Simulation summary

Task: estimate the r²SCAN+U result for monoclinic WMn2Ca3O9 in P2_1/c, #14.
Answer: unit-cell volume 687.0 Å³ and number of atoms in the cell 60

Task: estimate the PBE+U result for monoclinic FeCdSi2O6 in C2/c, #15.
Answer: cell volume 480.4 Å³ and number of atoms in the cell 40

Task: estimate the GGA-PBEsol result for Sr4CaS5 in I4/mmm.
Answer: volume of the conventional unit cell 516.1 Å³ and number of atoms in the cell 20

Q: What does GGA-PBEsol give for triclinic Sn2Hf2SeS7 in P1, #1?
A: The unit cell volume is 242.6 Å³ and the number of formula units Z is 1.